orthorhombic ordered Cs0.5K0.5Fe2As2 in Cmmm, orthorhombic / DFT-PBE / unit cell volume (20 atoms): 424.2 Å³
Rb2AgNiF6 in Fm-3m / DFT-PBEsol / unit cell volume (Z = 4): 591.3 Å³ / volume per atom: 14.78 Å³
cubic AuFe in Pm-3m, cubic / PET-OMat-S (machine-learned potential) (remark: not the ground state) / unit cell volume: 30.62 Å³ / number of formula units Z: 1
monoclinic NbRb2Br2I4 in C2/m, monoclinic / PET-OMAD-S (machine-learned potential) / unit cell volume: 660.9 Å³ / number of atoms in the cell: 18 / volume per atom: 36.71 Å³
tetragonal CrFe3Ba4O8 in P4/mmm, tetragonal / DFT-r2SCAN / unit cell volume (Z = 1): 249.0 Å³ / volume per atom: 15.56 Å³
monoclinic PtCaAs2 in P2/m, monoclinic / DFT-r2SCAN / unit cell volume: 87.08 Å³ / number of atoms in the cell: 4
tetragonal TaScBa2O6 in P4/mmm, tetragonal / TPSS / unit cell volume: 141.4 Å³ / number of formula units Z: 1 / volume per atom: 14.14 Å³
triclinic Ti2CuSbO6 in P-1, triclinic / r²SCAN+rVV10 / unit cell volume (80 atoms): 912.8 Å³
Pb5SO8 in P21/c / PET-OMAD-S (machine-learned potential) / unit cell volume (Z = 4): 991.9 Å³
monoclinic Ti2ZrPb3O9 in Cm, monoclinic / PET-MAD-S 1.6 (machine-learned potential) / unit cell volume: 401.7 Å³ / number of atoms in the cell: 30
Zr5CSb3 in Pnma / DFT-r2SCAN / unit cell volume (Z = 4): 1008 Å³
tetragonal LuPrO2I2 in P4mm, tetragonal / DFT-r2SCAN / unit cell volume (Z = 1): 151.9 Å³
V2NiPt8 in Immm / DFT-r2SCAN / unit cell volume (Z = 2): 327.4 Å³
tetragonal calcium monochloride in P4/nmm, tetragonal / DFT-r2SCAN / unit cell volume (Z = 2): 134.9 Å³
B2 AlSc / DFT-r2SCAN / unit cell volume (Z = 1): 38.24 Å³
rock-salt YP in Fm-3m / vdW-DF3-opt1 / unit cell volume: 177.5 Å³ / number of formula units Z: 4
cubic OsCo3 in Fm-3m, cubic / DFT-r2SCAN / unit cell volume: 194.7 Å³ / number of atoms in the cell: 16
FeAlSb in P3m1 / r²SCAN+rVV10 / unit cell volume (Z = 6): 389.5 Å³ / volume per atom: 21.64 Å³
tetragonal NbCoGe2 in P4/nmm, tetragonal / r²SCAN+rVV10 / unit cell volume (Z = 2): 116.5 Å³ / volume per atom: 14.56 Å³
tetragonal Ag2PdZr in I4/mmm, tetragonal / DFT-HSE06 / unit cell volume: 140.6 Å³ / number of formula units Z: 2
orthorhombic NiCoB2 in Pmn21, orthorhombic / DFT-HSE06 / unit cell volume: 61.23 Å³ / number of formula units Z: 2
2-manganese tetraphosphide / DFT-HSE06 / unit cell volume: 142.6 Å³ / number of formula units Z: 2
trigonal zirconia in P3121, trigonal / MACE-MPA-0 (machine-learned potential) / unit cell volume (Z = 3): 232.5 Å³
rhombohedral dysprosium oxyfluoride / DFT-r2SCAN / unit cell volume (hexagonal axes, Z = 6): 234.2 Å³